Computed values

alpha′-NaV2O5 | r2SCAN+U | unit cell volume (Z = 2): 194.6 Å³
Al3GeTe2 [P3m1] | DFT-r2SCAN | cell volume V: 175.7 Å³ | number of atoms in the cell: 6
Mn [Fm-3m] | TM | conventional cell volume (4 atoms): 42.26 Å³ | volume per atom: 10.56 Å³
InGaP2 [P3m1] | PET-OMAD-S (machine-learned potential) | volume of the conventional unit cell: 182.0 Å³ | number of formula units Z: 2
K3NaS2 [P4_2/mcm] | HSEsol | unit cell volume: 362.6 Å³ | number of atoms in the cell: 12 | volume per atom: 30.22 Å³
Pt7InAs2 [I4/mmm] | DFT-r2SCAN | unit cell volume (Z = 2): 333.2 Å³
NaAuO [Cmme] | SevenNet-l3i5 (machine-learned potential) | unit cell volume: 235.4 Å³ | number of atoms in the cell: 12
Ni3O4(OH)2 [P-1] | r2SCAN+rVV10 | unit cell volume (11 atoms): 95.48 Å³
Sr2Ru4SiGe3 [Amm2] | vdW-DF2 | cell volume: 420.3 Å³ | number of formula units Z: 2
CdMnZnS3 [Imm2] | PET-OMat-S (machine-learned potential) (remark: not the ground state) | volume of the unit cell (12 atoms): 272.0 Å³ | volume per atom: 22.67 Å³
Rh3Be2As [P-3m1] | DFT-r2SCAN | cell volume V: 71.82 Å³ | number of atoms in the cell: 6
Ca2Zn5Ge [Cmcm] | DFT-r2SCAN | unit cell volume: 614.7 Å³ | number of formula units Z: 4
Sr2TiZrO6 [P4/mmm] | DFT-r2SCAN | unit cell volume: 131.3 Å³ | number of formula units Z: 1
lithium tungstate [Fd-3m] | SevenNet-l3i5 (machine-learned potential) | unit cell volume: 635.8 Å³ | number of atoms in the cell: 56
Pb2TeS [R-3m] | PET-OMat-S (machine-learned potential) | unit-cell volume (hexagonal axes): 372.2 Å³ | number of formula units Z: 3
MnP-type PdSi [Pnma] | DFT-PBE | conventional cell volume: 120.4 Å³ | number of atoms in the cell: 8
LiNbSe3 [R3c] | HISS+SOC | volume of the conventional unit cell (hexagonal axes): 663.1 Å³ | number of formula units Z: 6
CdHgIn2Al2O8 [Pm] | DFT-PBE | cell volume V (14 atoms): 179.1 Å³ | volume per atom: 12.79 Å³
Ti3Sn2O10 [Cmm2] | DFT-r2SCAN | volume of the unit cell (60 atoms): 665.4 Å³ | volume per atom: 11.09 Å³
ScIr2Co [C2/m] | r2SCAN+rVV10 | conventional cell volume (8 atoms): 115.5 Å³
pyrite-type RuS2 [Pa-3] | r2SCAN+D3 | unit cell volume (Z = 4): 176.3 Å³
Li14Si3O13 [P-1] | DFT-r2SCAN | unit cell volume (Z = 2): 543.6 Å³ | volume per atom: 9.060 Å³
Li4Ta3NbO12 [R3] | DFT-r2SCAN | cell volume V (hexagonal axes): 631.8 Å³ | number of formula units Z: 3 | volume per atom: 10.53 Å³
Ba4InSbO8 [Cmmm] | DFT-r2SCAN | unit-cell volume (Z = 2): 464.5 Å³